r²SCAN run on Ga2HfMg (P4/mmm) finished: entropy at 298.15 K = 134.32 J/(mol K)
PET-OMAD-S (machine-learned potential) run on Sc2O2Se (P-3m1) finished: entropy at 298.15 K = 105.75 J/(mol K)
r²SCAN run on CaSO4 (I41/amd) finished: entropy at 298.15 K = 97.92 J/(mol K) [experiment: CaSO4 (orthorhombic, Cmcm): standard entropy 107 J/(mol K)]
GGA-PBEsol run on C40 CrSi2 (P6222) finished: entropy at 298.15 K = 52.14 J/(mol K) [experiment: standard entropy 58.6 J/(mol K) (298 K)]
r²SCAN run on AuPt2 (P-3m1) finished: entropy at 298.15 K = 132.69 J/(mol K)
PET-OMAD-S (machine-learned potential) run on BiSeO (I4/mmm) finished: entropy at 298.15 K = 106.53 J/(mol K)
GGA-PBEsol run on KBeSb (P63/mmc) finished: entropy at 298.15 K = 100.98 J/(mol K)
GGA-PBEsol run on Ag2BaTe2 (I4/mmm) finished: entropy at 298.15 K = 259.70 J/(mol K)